Calculated properties

Q: What does PET-OMATPES (a learned potential that was trained on r2SCAN), at its own relaxed structure and not DFT's give for half-Heusler zirconium nickel stannide?
A: The unit cell volume is 228.8 Å³, the number of atoms in the cell is 12 and the volume per atom is 19.07 Å³.